Simulation summary

Crystal, Symmetry, Functional, Static birefringence Δn (IPA), Zero-frequency IPA refractive index n(0)
V₂SrO₅, Pmmn, "r2SCAN+U with independent particles and r2SCAN+U's gap, at long wavelengths", 0.149, 2.13